First-principles data

According to r2SCAN+rVV10, K2Sc2ZrTe6 (C2/m) has a size of the Sc NMR quadrupolar coupling CQ of 4.06 MHz, a position of the highest-frequency peak in the scandium NQR spectrum of 0.869 MHz, a principal EFG component Vzz at the Zr site of -1.45 ×10²¹ V/m², an electric field gradient asymmetry η at the zirconium nucleus of 0.44, a size of the Zr NMR quadrupolar coupling CQ of 6.15 MHz and a position of the highest-frequency peak in the zirconium NQR spectrum of 1.78 MHz.

According to r2SCAN+rVV10, Ba6P3Br2Cl (P-3m1) has a size of the Cl NMR quadrupolar coupling CQ of 2.92 MHz and a position of the highest-frequency peak in the chlorine NQR spectrum of 1.46 MHz.

At the r2SCAN level, Ba2MnPt4Ga3 (P-4m2) shows a size of the Mn NMR quadrupolar coupling CQ of 23.9 MHz and a position of the highest-frequency peak in the manganese NQR spectrum of 7.16 MHz.

At the r2SCAN+U level, KMn2O(HPO4)(PO4) (P21/m) shows a size of the H NMR quadrupolar coupling CQ of 0.262 MHz and a position of the highest-frequency peak in the hydrogen NQR spectrum of 0.201 MHz.

At the r2SCAN level, MgZr2Co3 (P4/mmm) shows a size of the Zr NMR quadrupolar coupling CQ of 5.72 MHz and a position of the highest-frequency peak in the zirconium NQR spectrum of 1.72 MHz.

According to r2SCAN, Hf2ZrTaN4 (P2/m) has a size of the Ta NMR quadrupolar coupling CQ of 153 MHz and a position of the highest-frequency peak in the tantalum NQR spectrum of 29.5 MHz.

According to r2SCAN+rVV10, AlAsSe3 (C2/m) has a size of the As NMR quadrupolar coupling CQ of 111 MHz and a position of the highest-frequency peak in the arsenic NQR spectrum of 55.4 MHz.

According to r2SCAN, Y3Pt9GaB2 (P-3m1) has a size of the B NMR quadrupolar coupling CQ of 0.229 MHz.

According to r2SCAN, LaAu2GeSi (I4mm) has a size of the Ge NMR quadrupolar coupling CQ of 15.7 MHz, a position of the highest-frequency peak in the germanium NQR spectrum of 2.62 MHz and an electric field gradient asymmetry η at the silicon nucleus of 0.00.

According to r2SCAN+rVV10, SrCuAgSb2 (I-4m2) has a size of the Cu NMR quadrupolar coupling CQ of 2.90 MHz, a position of the highest-frequency peak in the copper NQR spectrum of 1.45 MHz, a principal EFG component Vzz at the Ag site of -1.12 ×10²¹ V/m², an electric field gradient asymmetry η at the silver nucleus of 0.00, a principal EFG component Vzz at the Sb site of 26.7 ×10²¹ V/m² and an electric field gradient asymmetry η at the antimony nucleus of 0.04.

At the r2SCAN level, CaPt2In (P63/mmc) shows a size of the In NMR quadrupolar coupling CQ of 310 MHz and a position of the highest-frequency peak in the indium NQR spectrum of 51.6 MHz.

At the r2SCAN+rVV10 level, SrCl2·6H2O (P321) shows a size of the Cl NMR quadrupolar coupling CQ of 4.69 MHz and a position of the highest-frequency peak in the chlorine NQR spectrum of 2.35 MHz.

According to r2SCAN+U, NaMnNpBr6 (P-31c) has a size of the Mn NMR quadrupolar coupling CQ of 0.136 MHz, a position of the highest-frequency peak in the manganese NQR spectrum of 0.041 MHz, a principal EFG component Vzz at the Br site of -12.5 ×10²¹ V/m², an electric field gradient asymmetry η at the bromine nucleus of 0.50, a size of the Br NMR quadrupolar coupling CQ of 93.5 MHz and a position of the highest-frequency peak in the bromine NQR spectrum of 48.6 MHz.

According to r2SCAN, Sr2Ca2Pd15 (R-3m) has a size of the Ca NMR quadrupolar coupling CQ of 5.92 MHz and a position of the highest-frequency peak in the calcium NQR spectrum of 1.27 MHz.

According to r2SCAN+U+rVV10, MoO(AsO4) (P4/n) has a size of the As NMR quadrupolar coupling CQ of 14.1 MHz and a position of the highest-frequency peak in the arsenic NQR spectrum of 7.04 MHz.

At the r2SCAN level, LaCoPdAs2 (P4/nmm) shows a size of the Co NMR quadrupolar coupling CQ of 44.6 MHz and a position of the highest-frequency peak in the cobalt NQR spectrum of 9.56 MHz.

At the r2SCAN level, VMn2Ru3 (P4/mmm) shows a size of the Mn NMR quadrupolar coupling CQ of 1.60 MHz and a position of the highest-frequency peak in the manganese NQR spectrum of 0.479 MHz.

According to r2SCAN, La2ZnRhO6 (P21/c) has a size of the Zn NMR quadrupolar coupling CQ of 4.23 MHz, a position of the highest-frequency peak in the zinc NQR spectrum of 1.17 MHz, a principal EFG component Vzz at the Rh site of -16.5 ×10²¹ V/m² and an electric field gradient asymmetry η at the rhodium nucleus of 0.10.

According to r2SCAN, Sr2CaSn5 (Cmcm) has a size of the Ca NMR quadrupolar coupling CQ of 0.723 MHz and a position of the highest-frequency peak in the calcium NQR spectrum of 0.152 MHz.

At the r2SCAN+rVV10 level, C4HCl2NO2 (P21/c) shows a size of the N NMR quadrupolar coupling CQ of 3.27 MHz and a position of the highest-frequency peak in the nitrogen NQR spectrum of 2.67 MHz.

At the r2SCAN+rVV10 level, ordered K0.5Na0.5CdBr3 (R3) shows a size of the Na NMR quadrupolar coupling CQ of 0.571 MHz and a position of the highest-frequency peak in the sodium NQR spectrum of 0.286 MHz.

At the r2SCAN level, Sr2PdCu3Ga4 (P-4m2) shows a size of the Pd NMR quadrupolar coupling CQ of 83.6 MHz and a position of the highest-frequency peak in the palladium NQR spectrum of 25.1 MHz.

According to r2SCAN+rVV10, Sc3SBr7 (P3m1) has a size of the S NMR quadrupolar coupling CQ of 0.391 MHz and a position of the highest-frequency peak in the sulfur NQR spectrum of 0.196 MHz.

At the r2SCAN level, TaVMoRu (P4mm) shows a size of the V NMR quadrupolar coupling CQ of 0.612 MHz, a position of the highest-frequency peak in the vanadium NQR spectrum of 0.131 MHz, a principal EFG component Vzz at the Mo site of 6.39 ×10²¹ V/m², an electric field gradient asymmetry η at the molybdenum nucleus of 0.00, a size of the Mo NMR quadrupolar coupling CQ of 3.40 MHz and a position of the highest-frequency peak in the molybdenum NQR spectrum of 1.02 MHz.

At the r2SCAN+rVV10 level, LiEuPSe4 (Ama2) shows a size of the Eu NMR quadrupolar coupling CQ of 237 MHz, a position of the highest-frequency peak in the europium NQR spectrum of 70.9 MHz, a principal EFG component Vzz at the P site of 0.78 ×10²¹ V/m² and an electric field gradient asymmetry η at the phosphorus nucleus of 0.43.

At the r2SCAN level, Ba2MgB6O12 (R-3) shows a size of the Mg NMR quadrupolar coupling CQ of 2.96 MHz, a position of the highest-frequency peak in the magnesium NQR spectrum of 0.888 MHz, a principal EFG component Vzz at the B site of 2.57 ×10²¹ V/m², an electric field gradient asymmetry η at the boron nucleus of 0.67, a size of the B NMR quadrupolar coupling CQ of 2.53 MHz and a position of the highest-frequency peak in the boron NQR spectrum of 1.36 MHz.

According to r2SCAN, MgNiSn4 (I4/mcm) has a size of the Ni NMR quadrupolar coupling CQ of 9.45 MHz, a position of the highest-frequency peak in the nickel NQR spectrum of 4.73 MHz, a principal EFG component Vzz at the Sn site of -4.35 ×10²¹ V/m² and an electric field gradient asymmetry η at the tin nucleus of 0.59.

According to r2SCAN, LaYZn2In2 (P-3m1) has a size of the In NMR quadrupolar coupling CQ of 124 MHz and a position of the highest-frequency peak in the indium NQR spectrum of 20.7 MHz.

At the r2SCAN+rVV10 level, Ba2MgThSe5 (Cmc21) shows a size of the Th NMR quadrupolar coupling CQ of 910 MHz and a position of the highest-frequency peak in the thorium NQR spectrum of 262 MHz.

At the r2SCAN level, Ca2Pd2Cu (C2/c) shows a size of the Pd NMR quadrupolar coupling CQ of 195 MHz, a position of the highest-frequency peak in the palladium NQR spectrum of 51.7 MHz, a principal EFG component Vzz at the Cu site of -3.85 ×10²¹ V/m², an electric field gradient asymmetry η at the copper nucleus of 0.40, a size of the Cu NMR quadrupolar coupling CQ of 20.5 MHz and a position of the highest-frequency peak in the copper NQR spectrum of 10.5 MHz.

According to r2SCAN+rVV10, Na2MnHf2Se6 (C2/m) has a size of the Mn NMR quadrupolar coupling CQ of 6.09 MHz, a position of the highest-frequency peak in the manganese NQR spectrum of 1.81 MHz, a principal EFG component Vzz at the Hf site of -2.76 ×10²¹ V/m², an electric field gradient asymmetry η at the hafnium nucleus of 0.33, a size of the Hf NMR quadrupolar coupling CQ of 225 MHz and a position of the highest-frequency peak in the hafnium NQR spectrum of 47.6 MHz.

According to r2SCAN+U, MgMnO2 (Fd-3m) has a size of the Mn NMR quadrupolar coupling CQ of 7.61 MHz, a position of the highest-frequency peak in the manganese NQR spectrum of 2.28 MHz, a principal EFG component Vzz at the O site of 0.039 ×10²¹ V/m², an electric field gradient asymmetry η at the oxygen nucleus of 0.63, a size of the O NMR quadrupolar coupling CQ of 0.024 MHz and a position of the highest-frequency peak in the oxygen NQR spectrum of 0.007 MHz.